Formula & Space group & Functional & Result \\
\hline
Mg$_{2}$TaN$_{3}$ & Cmc2$_{1}$ & r2SCAN & volume of the unit cell (Z = 4) 316.2 Å³; volume per atom 13.18 Å³ \\
CaFeVO5 & P-1 & r2SCAN & volume of the unit cell 194.6 Å³; number of atoms in the cell 16 \\
Ca$_{2}$Eu$_{2}$BiAsO & I4mm & r²SCAN+rVV10 & volume of the unit cell 358.0 Å³; number of formula units Z 2 \\
rh-In$_{2}$O$_{3}$ & - & PET-MAD-S 1.6 (machine-learned potential) & volume of the unit cell (hexagonal axes) 382.1 Å³; number of formula units Z 6 \\